- V6AgO15F (space group Amm2): r2SCAN total spin moment 0.00 μB/formula unit
- RhLaSb (space group P63/mmc): r2SCAN magnetic moment 0.00 μB/formula unit
- HfYONTe (space group P-3m1): r2SCAN magnetic moment 0.00 μB/formula unit
- PbTl15Au31NiSb4P28 (space group Pm): r2SCAN total spin moment 0.00 μB/formula unit
- CaZrSO4F4 (space group I-4): HSE06 net magnetic moment 0.00 μB/formula unit
- Ti2Na2Sb2O (space group I4/mmm): optB88-vdW total spin moment 0.41 μB per formula unit
- HoNbO3 (space group Pca21): r²SCAN+U (remark: 4f moments left out) total spin moment 0.00 μB/formula unit
- CuHfF6 (space group P-3): HSE06 (remark: another spin order may be lower) total magnetic moment 1.00 μB per formula unit
- Co4WMo (space group F-43m): PBE (remark: another spin order may be lower) magnetic moment 1.86 μB/formula unit
- Fe4Ni5 (space group I4/mmm): r2SCAN net moment per formula unit 15.46 μB
- CoIrMnGe (space group F-43m): TPSS total magnetic moment per formula unit 5.0 μ_B
- CrTaCN (space group R3m): AM05 (remark: another spin order may be lower) magnetic moment 1.87 μB per formula unit
- Ni3Co3GeSi5 (space group Pmm2): PBEsol (remark: another spin order may be lower) net moment 1.26 μB/formula unit
- KPbLaSe3 (space group Cmcm): r2SCAN net magnetic moment 0.00 μB/formula unit
- CaCu2Ge2 (space group I4/mmm): r²SCAN+rVV10 total spin moment 0.00 μB/formula unit
- La5Sb3As (space group P63/mcm): LDA total spin moment 0.00 μB per formula unit
- NiMnSeTe (space group P3m1): revTPSS (remark: doubtful; another spin order may be lower) total spin moment 3.10 μB/formula unit
- VSn2O5 (space group Cc): r²SCAN+U+rVV10 (remark: the magnetic order is undecided) magnetic moment 2.87 μB per formula unit
- In2Mg13PbAg4Te20 (space group P1): r²SCAN+rVV10 net magnetic moment 0.00 μB/formula unit
- IrNiTl2O6 (space group C2/m): r²SCAN+U total magnetic moment 0.00 μB/formula unit
- W2CrLiO8 (space group C2/c): r²SCAN+U total magnetic moment per formula unit 0.00 μB
- V2Ba3O8 (space group R-3m): r²SCAN+rVV10 net magnetic moment 0.00 μB/formula unit
- PdNi4 (space group C2/m): LDA (remark: another spin order may be lower) net moment 2.84 μB/formula unit
- Pd6NiCr (space group P4/mmm): HSE06 (remark: not the ground state; doubtful: the run may have ended in a false, metastable or unconverged electronic or spin state) magnetic moment per formula unit 5.98 μB
- BeSbF5 (space group P21): r2SCAN magnetic moment 0.00 μB per formula unit
- Sn2NiLu (space group Pnma): r2SCAN total magnetic moment per formula unit 0.00 μB
- MgSO4 (space group Cmcm): r2SCAN total magnetic moment per formula unit 0.00 μB
- Zr8GeSi7 (space group Cm): r2SCAN total magnetic moment 0.00 μB/formula unit
- CuCl2 (space group Pnnm): HSE06+D3 (remark: the magnetic order is undecided) total magnetic moment per formula unit 0.00 μB
- Ni2ScLi3 (space group Pm): r2SCAN total magnetic moment 0.00 μB per formula unit
- Pd4Sb (space group P-1): r2SCAN total magnetic moment 0.00 μB per formula unit
- Ta2Sm2O7Cl2 (space group C2/m): r2SCAN (remark: 4f moments left out) total spin moment 0.00 μB per formula unit